At the r2SCAN level, HfVGe (space group I4/mmm) shows a stiffness coefficient c11 of 198 GPa, a stiffness coefficient c12 of 127 GPa, a stiffness coefficient c13 of 80.2 GPa, a stiffness coefficient c33 of 314 GPa, a stiffness coefficient c44 of 100 GPa and a stiffness coefficient c66 of 158 GPa. According to PBEsol, GaVO4 (space group C2/m) (remark: without LO-TO splitting) has a highest phonon wavenumber at q = 0 (without LO–TO splitting) of 942 cm⁻¹. At the PBEsol0 level, Li2GaBS4 (space group I-4) shows a theoretical band-gap energy of 4.6 eV. According to GFN1-xTB (tight binding), Ga2Al3P5 (space group C2) has a V/N of 22 Å³/atom.